ErW(CN)8·4H2O in P4/nmm, no. 129
functional: r2SCAN+rVV10
remark: 4f levels left out
hull distance: 390 meV per atom
calculated density: 2.53 g/cm³
total magnetization excluding 4f moments: 0.00 μB per formula unit

HfV2O6 in C2/m, no. 12, start: r²SCAN
functional: G0W0 from r2SCAN
r2SCAN+G0W0 band gap: 1.99 eV
minimum spin-conserving direct band gap (r2SCAN+G0W0): 2.04 eV
CBM spin splitting (G0W0, r²SCAN starting point): 0.00 eV
VBM spin splitting from G0W0 with an r2SCAN starting point: 0.00 eV